Calculated properties

compound	space group	method	result
Zr-Nb-Mo-Al compound Zr2Nb2MoAl	Cmcm	r²SCAN	unit cell volume (24 atoms) 455.5 Å³; volume per atom 18.98 Å³
Fe-Rh-Zn compound FeRh2Zn	P4/mmm	r²SCAN	unit-cell volume 53.24 Å³; number of formula units Z 1
barium vanadium oxide (Ba3VO5)	I4/mcm	PBE+U	unit cell volume 644.8 Å³; number of atoms in the cell 36
half-Heusler CuCdSb	-	PET-OMat-S (machine-learned potential)	volume of the conventional unit cell (12 atoms) 258.5 Å³; volume per atom 21.54 Å³
Zr-In compound Zr3In	Pm-3n	GGA-PBEsol	conventional cell volume (Z = 2) 173.3 Å³
ZnWO4	P2/c	r2SCAN, at 300 K with vibrations	unit cell volume (Z = 2) 133.0 Å³
Ba2Nb2O7	C2/m	HSE06	unit cell volume (Z = 2) 450.2 Å³
IrCoNi2Si4	Pm	GGA-PBEsol	cell volume (Z = 1) 98.94 Å³
potassium thallium chloride (K5TlCl6)	C2/m	r2SCAN+rVV10	unit cell volume 735.1 Å³; number of atoms in the cell 24
In2PAs	P3m1	PET-OMat-S+D3(BJ) (machine-learned potential)	unit cell volume 324.6 Å³; number of formula units Z 3
La3V5SiO14	P1	PBE+U	unit-cell volume 312.6 Å³; number of atoms in the cell 23
In2Ga3AuSb6	P3m1	GGA-PBE	conventional cell volume 390.6 Å³; number of formula units Z 1; volume per atom 32.55 Å³
La-Pb-Bi compound LaPbBi2	P4/mmm	MS-PBEl	unit cell volume (Z = 1) 122.4 Å³
SrSn2Se3	Immm	HSE06	volume of the unit cell 343.8 Å³; number of formula units Z 2
cadmoselite (CdSe)	-	LAK	unit-cell volume 121.7 Å³; number of atoms in the cell 4
GeSi3O8	Fmm2	SevenNet-0 (machine-learned potential)	unit cell volume 898.0 Å³; number of formula units Z 4; volume per atom 18.71 Å³